DFT results

formula & symmetry & case & functional & result \\
\hline
C₅H₃Ag₂N₃O₅ & P2₁/c, No. 14 & - & r²SCAN+rVV10 & N 2p electron count per atom (filled states) 2.8; occupied N 2p band centre relative to the VBM -5.96 eV; H 1s electron count per atom (filled states) 0.6; occupied H 1s band centre relative to the VBM -6.67 eV \\
ordered ZnSe₀.₇₅S₀.₂₅ & R3m, No. 160 & for T = 300 K & r2SCAN meta-GGA & median mean free path Λ of thermal energy carriers 210 nm; median vg of heat-carrying phonons 2.4 km s⁻¹; median phonon lifetime (heat-carrying modes) 79 ps \\